Simulation summary

Formula; Symmetry; Functional; Volume of the conventional unit cell (8 atoms) [Å³]
iron nickel boride (FeNiB2); No. 26; LDA; 59.68